{"compound": "K₄Na₅Li₃S₆O₂₄", "space_group": "P3, #143", "method": "a learned potential, harmonic, on a structure that the potential relaxed and DFT didn't", "minimum optical mode frequency at Γ from a machine-learning force field (MLFF, imaginary modes negative) [1/cm]": 42, "highest Γ-point phonon frequency without LO-TO splitting (machine-learning potential) [1/cm]": 1243, "MLIP-predicted frequency of the softest cell-doubling mode (negative for an unstable mode) [1/cm]": 16, "largest imaginary phonon frequency from a machine-learning potential (given as negative, 0 if none) [1/cm]": 0, "maximum phonon frequency (machine-learning potential) [1/cm]": 1281, "average vibrational frequency calculated with a machine-learned force field [1/cm]": 438}
{"compound": "CsCdP", "space_group": "Cmcm, #63", "method": "a learned potential, harmonic, on a structure that the potential relaxed and DFT didn't", "minimum optical mode frequency at Γ from a machine-learning force field (MLFF, imaginary modes negative) [1/cm]": 38, "highest Γ-point phonon frequency without LO-TO splitting (machine-learning potential) [1/cm]": 347, "MLIP-predicted frequency of the softest cell-doubling mode (negative for an unstable mode) [1/cm]": 12, "largest imaginary phonon frequency from a machine-learning potential (given as negative, 0 if none) [1/cm]": 0, "maximum phonon frequency (machine-learning potential) [1/cm]": 368, "average vibrational frequency calculated with a machine-learned force field [1/cm]": 122}